DFT results

Within r2SCAN+rVV10, RaGa2Po4 [I422] is found to have an energy above the convex hull of 6 meV per atom, a cohesive energy of the solid of 3.17 eV atom⁻¹, a density ρ of 7.37 g cm⁻³ and a ΔH_f (incl. SOC) of -0.583 eV atom⁻¹.
Within r2SCAN+rVV10, C₁₆H₁₃BrO₂S [P1̄] is found to have an energy above the convex hull of 220 meV per atom, a cohesive energy of the solid of 5.05 eV atom⁻¹ and a density ρ of 1.76 g cm⁻³.
Nb₂Rb₄OS₁₀ [Pca2₁] was studied in r2SCAN+rVV10, where its energy above the convex hull equals 1 meV per atom, its cohesive energy of the solid equals 4.21 eV atom⁻¹ and its density ρ equals 3.20 g cm⁻³.
Sr2CoMoO6 [P21/c] was studied in r2SCAN+U, where its energy above the convex hull equals 0.0 meV per atom and its density ρ equals 5.71 g cm⁻³.
Within r2SCAN+U, Pu₂Fr₃Cl₈ [P1̄] is found to have an energy above the convex hull of 15 meV per atom and a density ρ of 4.57 g cm⁻³.
NaLiMgCl4 [Imma] was studied in r²SCAN, where its energy above the convex hull equals 19 meV per atom, its cohesive energy of the solid equals 3.47 eV atom⁻¹ and its density ρ equals 2.11 g cm⁻³.
Within r²SCAN, IrAg₂F₇ [C2/c] is found to have an energy above the convex hull of 70 meV per atom, a cohesive energy of the solid of 3.35 eV atom⁻¹, a density ρ of 6.49 g cm⁻³ and a ΔH_f (incl. SOC) of -1.469 eV atom⁻¹.
Ba2PrWO6 [C2/m] was studied in r2SCAN+U (remark: 4f levels left out), where its energy above the convex hull equals 26 meV per atom, its density ρ equals 7.25 g cm⁻³ and its total mag. moment w/o 4f contribution equals 0.00 μB per formula unit.
V₂MnRb₂O₆Cl₂ [Iba2] was studied in r2SCAN+U, where its energy above the convex hull equals 16 meV per atom and its density ρ equals 3.27 g cm⁻³.
Within r²SCAN, Cu₄La₄K₂S₉ [C2/m] is found to have an energy above the convex hull of 26 meV per atom, a cohesive energy of the solid of 4.80 eV atom⁻¹ and a density ρ of 4.28 g cm⁻³.
TiScLa₂S₆ [P2₁/c] was studied in r²SCAN, where its energy above the convex hull equals 12 meV per atom, its cohesive energy of the solid equals 5.65 eV atom⁻¹ and its density ρ equals 4.22 g cm⁻³.
Within r²SCAN, Ce₂SrSe₂F₄ [I4/mmm] is found to have an energy above the convex hull of 12 meV per atom, a cohesive energy of the solid of 5.60 eV atom⁻¹ and a density ρ of 5.92 g cm⁻³.
V₂PuRbO₈ [C2/m] was studied in r2SCAN+U, where its energy above the convex hull equals 48 meV per atom and its density ρ equals 4.20 g cm⁻³.
BiCdSr₂Sb [Cmc2₁] was studied in r2SCAN+rVV10, where its energy above the convex hull equals 0.0 meV per atom, its cohesive energy of the solid equals 3.07 eV atom⁻¹, its density ρ equals 6.06 g cm⁻³ and its ΔH_f (incl. SOC) equals -0.948 eV atom⁻¹.
Within r2SCAN+rVV10, BeK₂Po₂ [Ibam] is found to have an energy above the convex hull of 0.0 meV per atom, a cohesive energy of the solid of 2.88 eV atom⁻¹, a density ρ of 4.83 g cm⁻³ and a ΔH_f (incl. SOC) of -0.663 eV atom⁻¹.
SnAgCl₆ [C2/m] was studied in r2SCAN+rVV10, where its energy above the convex hull equals 2 meV per atom, its cohesive energy of the solid equals 2.77 eV atom⁻¹, its density ρ equals 3.60 g cm⁻³ and its ΔH_f (incl. SOC) equals -0.951 eV atom⁻¹.